Simulation summary

Formula, Method, Interface separation energy [J/m2], Minimum distance across the interface d_min [Å], Interface dipole (ID) [eV]
tetragonal AgGaS₂(101) on top of monoclinic Li₃TaO₄(001), r2SCAN+rVV10, 0.74, 1.89, 1.68